Calculated properties

r2SCAN+rVV10 gives K2PdBr6 (space group I4/m) a unit cell volume (18 atoms) of 523.3 Å³. r2SCAN meta-GGA predicts that CuAuGe (space group P4/nmm) has a unit cell volume of 95.76 Å³ and a number of atoms in the cell of 6. r2SCAN+rVV10 predicts that RbGd$_2$CuSe$_4$ (space group Cmcm, orthorhombic) has a unit cell volume of 845.4 Å³ and a number of formula units Z of 4. r2SCAN meta-GGA predicts that Ho$_5$Si$_3$C (space group P6$_3$/mcm, hexagonal) has a unit cell volume (18 atoms) of 388.6 Å³ and a volume per atom of 21.59 Å³. r2SCAN+U gives FrFe$_2$Cl$_7$ (space group C2/m, monoclinic) a unit cell volume (Z = 4) of 1110 Å³. r2SCAN+U+rVV10 predicts that RbCrCl$_3$ (space group C2/c, monoclinic) has a unit cell volume (Z = 8) of 1038 Å³. MACE-MPA-0 (machine-learned potential) predicts that Li2HfO3 (space group C2/m) has a unit cell volume of 246.8 Å³ and a number of formula units Z of 4. r2SCAN+rVV10 gives ScIBr (space group P2$_1$/m, monoclinic) a unit cell volume of 186.3 Å³ and a number of formula units Z of 2. rev-vdW-DF2 predicts that PbMgPF (space group P4/nmm, tetragonal) has a unit cell volume (Z = 2) of 158.1 Å³ and a volume per atom of 19.76 Å³. MACE-MPA-0 (machine-learned potential) gives CuAlTe$_2$ (space group Pmm2, orthorhombic) a unit cell volume of 113.1 Å³ and a number of formula units Z of 1. r2SCAN meta-GGA predicts that Pt6CuNi3Al6 (space group I4mm) has a unit cell volume of 442.2 Å³ and a number of formula units Z of 2. MACE-MPA-0 (machine-learned potential) gives cubic perovskite CsGeBr$_3$ a unit cell volume of 178.6 Å³, a number of formula units Z of 1 and a volume per atom of 35.73 Å³. PET-OMat-S (machine-learned potential) gives Fe$_3$CoPt$_2$ (space group P2/m, monoclinic) a unit cell volume of 79.04 Å³ and a number of formula units Z of 1. AM05 gives MgHg3SeTe3 (space group Cm) a unit cell volume (16 atoms) of 532.3 Å³ and a volume per atom of 33.27 Å³. DFT (PBE) gives PtCu3 (space group Pm-3m) a unit cell volume of 51.82 Å³ and a number of atoms in the cell of 4. r2SCAN meta-GGA gives Ba$_5$Rh$_2$ (space group C2/c, monoclinic) a unit cell volume (28 atoms) of 1095 Å³. HSE06 hybrid DFT predicts that Zn$_2$STe (space group R3m, rhombohedral) has a unit cell volume (hexagonal axes, 24 atoms) of 584.0 Å³. DFT (PBEsol) gives La2CoAlO6 (space group P4/mmm) a unit cell volume of 107.3 Å³, a number of atoms in the cell of 10 and a volume per atom of 10.73 Å³. MACE-MPA-0 (machine-learned potential) predicts that Sb2Te2Se (space group Immm) has a unit cell volume of 323.3 Å³, a number of formula units Z of 2 and a volume per atom of 32.33 Å³. r2SCAN meta-GGA gives Si$_{12}$C$_{13}$P (space group I$\bar{4}$, tetragonal) a unit cell volume (Z = 2) of 532.0 Å³ and a volume per atom of 10.23 Å³. r2SCAN meta-GGA gives CuCdF$_4$ (space group I4/mcm, tetragonal) a unit cell volume of 292.1 Å³ and a number of formula units Z of 4. HSE06 hybrid DFT predicts that ferroelectric KH$_2$PO$_4$ has a unit cell volume of 795.6 Å³, a number of atoms in the cell of 64 and a volume per atom of 12.43 Å³. r2SCAN meta-GGA predicts that ZnSiO$_3$ (space group I$\bar{4}$m2, tetragonal) has a unit cell volume (40 atoms) of 590.4 Å³. r2SCAN+rVV10 predicts that Mn$_3$Br$_8$ (space group R$\bar{3}$m, rhombohedral) has a unit cell volume (hexagonal axes) of 880.1 Å³, a number of atoms in the cell of 33 and a volume per atom of 26.67 Å³. MACE-MPA-0 (machine-learned potential) predicts that RbNa$_2$TaSe$_4$ (space group I$\bar{4}$2m, tetragonal) has a unit cell volume of 528.7 Å³ and a number of formula units Z of 2. MACE-MPA-0 (machine-learned potential) predicts that CsCl-type MgY has a unit cell volume (2 atoms) of 55.18 Å³. HSE06 hybrid DFT predicts that NiPt$_2$Ag$_3$Bi$_6$ (space group R$\bar{3}$, rhombohedral) has a unit cell volume (hexagonal axes, Z = 3) of 859.4 Å³ and a volume per atom of 23.87 Å³. DFT (PBEsol) gives GeGaInTe$_4$ (space group I$\bar{4}$m2, tetragonal) a unit cell volume (Z = 2) of 394.1 Å³. r2SCAN meta-GGA gives A-site-ordered perovskite Fe4Cu3TmO12 (space group Im-3) a unit cell volume of 383.2 Å³, a number of formula units Z of 2 and a volume per atom of 9.580 Å³. DFT (PBEsol) gives YSb (space group P63/mmc) a unit cell volume of 113.4 Å³ and a number of atoms in the cell of 4. SevenNet-0 (machine-learned potential) gives NaAlSe2O8 (space group C2/m) a unit cell volume (24 atoms) of 325.5 Å³. optB88-vdW predicts that TiWRu$_4$Al$_2$ (space group P4/mmm, tetragonal) has a unit cell volume of 113.5 Å³ and a number of atoms in the cell of 8.